DFT results

r2SCAN+rVV10 gives K2PtCl6-type Rb2RuCl6 a volume of the conventional unit cell of 942.8 Å³, a number of formula units Z of 4 and a volume per atom of 26.19 Å³.
PBE predicts that SmTl3 in Pm-3m has a unit-cell volume (4 atoms) of 111.5 Å³.
WC predicts that RbO3I in R3m has a unit cell volume (hexagonal axes) of 259.6 Å³ and a number of formula units Z of 3.
PET-OMAD-S (machine-learned potential) gives Ti4GeN2 in Cmcm a unit cell volume (Z = 4) of 336.7 Å³ and a volume per atom of 12.02 Å³.